First-principles data

AlNiBO4 (space group Imma) / r2SCAN+U / calculated minimum direct energy gap: 3.66 eV